TbB3O6 [Pbcn] by r²SCAN → cell volume V 390.8 Å³, number of formula units Z 4
Co2N2Ra [I4/mcm] by r²SCAN → volume of the conventional unit cell 345.8 Å³, number of formula units Z 4, volume per atom 17.29 Å³